{"compound": "Zn2Sc6ON", "space_group": "Fm-3m", "method": "r2SCAN meta-GGA", "electrons per atom (filled shells, Sc 3d)": 1.9, "band centre from the Fermi level (filled shells, Sc 3d) [eV]": -1.76, "electrons per atom (filled shells, Zn 3d)": 9.9, "band centre from the Fermi level (filled shells, Zn 3d) [eV]": -6.70, "electrons per atom (filled shells, O 2p)": 5.0, "band centre from the Fermi level (filled shells, O 2p) [eV]": -7.01}
{"compound": "a-Co0.67Hf0.19Ni0.09Al0.05", "method": "r2SCAN meta-GGA", "remark": "a learned potential made the glass", "density [g/cm³]": 10.324, "formation energy [eV/atom]": -0.101}